formula  symmetry  method  plasma frequency [eV]  r.m.s. Fermi speed [×10⁵ m/s]  product of resistivity and mean free path [×10⁻¹⁶ Ω m²]  smallest principal plasma frequency [eV]  largest principal plasma frequency [eV]  resistivity–mean free path product along the best axis [×10⁻¹⁶ Ω m²]
V₇C₃  Pnma  r²SCAN  1.84  1.50  23.4  1.74  1.98  21.0
Mg2Ga9Al  P4/mmm  r²SCAN  9.24  12.9  7.79  8.52  9.57  7.23
Sr₂YPt₄Ge₃  P4̄m2  r²SCAN  3.63  5.17  19.8  2.89  3.95  16.4
Ru3Zn  P-6m2  r²SCAN  5.86  5.96  8.80  3.42  6.76  6.75
Ba₂AgIn₃Ga₄  P4̄m2  r²SCAN  3.93  6.56  22.2  3.02  4.32  18.2
CaAg₆Ga₄  P6̄m2  r²SCAN  5.62  8.02  13.6  5.17  6.44  10.8
PaRuB₄  Cmmm  r²SCAN  3.01  2.93  17.3  1.89  3.97  10.4
CoPt2Al4  R-3m  r²SCAN  4.02  7.14  23.8  3.18  4.39  19.4